Calculated properties

Crystal & Space group & System & Theory & Electronic specific heat coefficient [mJ/(mol K²)] \\
\hline
RuPt$_{6}$Ni & #123 & - & PBEsol+DMFT & 42.096 \\
Ta$_{2}$FeCoPd$_{4}$ & #65 & - & PBEsol+DMFT & 89.12 \\
FeCoSi & #62 & (010) biaxial strain, ε$_{∥}$ = +2.4%, ε$_{⊥}$ = 0 & PBEsol+DMFT & 23.844 \\
Ta$_{2}$VSiC$_{4}$ & #156 & - & PBEsol+DMFT & 11.800 \\
BaRhIrSn$_{2}$ & #119 & - & PBEsol+DMFT & 4.950 \\
ErTi2Ga4 & I4/mmm & - & PBEsol+DMFT & 16.534 \\
WZrTi$_{2}$N$_{4}$ & #25 & - & PBEsol+DMFT & 9.704 \\
LaFe2SiP & I4mm & - & PBEsol+DMFT & 9.255 \\
LaNi$_{2}$Ga$_{2}$ & #139 & - & PBEsol+DMFT & 13.215 \\
Ti$_{2}$MoPd$_{3}$Ge$_{3}$ & #38 & - & PBEsol+DMFT & 20.502 \\
Mg2FeGa3 & Cmcm & (110) surface, 9.0 Å film & PBEsol+DMFT & 30.564 \\
vanadium disulfide (VS2) & #164 & - & PBEsol+DMFT & 7.248 \\